Computed values

compound & functional & cell volume (12 atoms) [Å³] \\
\hline
half-Heusler MgPtSb & PET-OMAD-S (machine-learned potential) & 247.1 \\